Computed values

Within r2SCAN+D3(BJ), monoclinic TiSn3S7Se (Cm, No. 8) is found to have a conventional cell volume (Z = 2) of 544.7 Å³. Within DFT-LDA, monoclinic ordered BiSbSe1.5S0.5Te (Pm, No. 6) is found to have a conventional cell volume (10 atoms) of 277.5 Å³. TiO2-II (Pbcn, No. 60) was studied in MACE-MPA-0 (machine-learned potential), where its conventional cell volume equals 126.9 Å³, its number of atoms in the cell equals 12 and its volume per atom equals 10.57 Å³. TiNb2Fe3C (I41/amd) was studied in DFT (r2SCAN), where its conventional cell volume (Z = 8) equals 742.6 Å³ and its volume per atom equals 13.26 Å³. Within DFT (r2SCAN), tetragonal Mn4RuCu (P4/nmm, No. 129) is found to have a conventional cell volume (12 atoms) of 162.6 Å³ and a volume per atom of 13.55 Å³. orthorhombic In5As3S3 (Pmm2, No. 25) was studied in hybrid DFT (HSE06), where its conventional cell volume equals 317.0 Å³ and its number of atoms in the cell equals 11. Within DFT (r2SCAN), monoclinic PbZn3TeSe3 (Pm, No. 6) is found to have a conventional cell volume of 215.8 Å³, a number of atoms in the cell of 8 and a volume per atom of 26.98 Å³. Within DFT (r2SCAN), orthorhombic Cu2SnSe2S (Cmc21, No. 36) is found to have a conventional cell volume of 531.8 Å³ and a number of atoms in the cell of 24. RbZnP (P-6m2) was studied in r2SCAN+D3(BJ), where its conventional cell volume (Z = 1) equals 76.62 Å³. Within DFT (r2SCAN), tetragonal Ra2Sc5In3O2 (I4/mmm, No. 139) is found to have a conventional cell volume (24 atoms) of 593.3 Å³. Within DFT (r2SCAN), SrCuSF (P4/nmm) is found to have a conventional cell volume of 134.1 Å³ and a number of formula units Z of 2. Within PET-OMAD-S (machine-learned potential), hexagonal LaZrSi3 (P63/mmc, No. 194) is found to have a conventional cell volume (Z = 2) of 203.2 Å³. Within DFT (r2SCAN), CaMnCuGe2 (I-4m2) is found to have a conventional cell volume of 182.0 Å³, a number of formula units Z of 2 and a volume per atom of 18.20 Å³. monoclinic ordered Cd0.75Zn0.25S (Pm, No. 6) was studied in PET-MAD-S 1.6 (machine-learned potential), where its conventional cell volume equals 380.5 Å³ and its number of atoms in the cell equals 16. Within DFT-LDA, hexagonal TiMo3Te8 (P-6m2, No. 187) is found to have a conventional cell volume (Z = 1) of 296.8 Å³. Within DFT (r2SCAN), trigonal K2SnF6 (P-31m, No. 162) is found to have a conventional cell volume (9 atoms) of 159.0 Å³. Within DFT (r2SCAN), monoclinic Cu3(OH)2F4 (P21/c, No. 14) is found to have a conventional cell volume of 222.4 Å³ and a number of atoms in the cell of 22. Tl2PmTbS4 (P2/m) was studied in r2SCAN+rVV10, where its conventional cell volume equals 212.5 Å³ and its number of formula units Z equals 1. trigonal Hf2ZrNbS8 (P3m1, No. 156) was studied in rev-vdW-DF2, where its conventional cell volume (Z = 1) equals 256.5 Å³. A15 V3Ge was studied in DFT-LDA, where its conventional cell volume equals 101.4 Å³, its number of formula units Z equals 2 and its volume per atom equals 12.67 Å³. triclinic C18H10S4 (P-1, No. 2) was studied in rVV10, where its conventional cell volume (32 atoms) equals 382.4 Å³. rutile-type ZrO2 was studied in MS2, where its conventional cell volume (Z = 2) equals 77.08 Å³. Fe (Fm-3m) was studied in DFT (PBEsol), where its conventional cell volume (4 atoms) equals 39.65 Å³. monoclinic ZnVP2S6 (C2, No. 5) was studied in r2SCAN+rVV10, where its conventional cell volume (Z = 2) equals 393.2 Å³.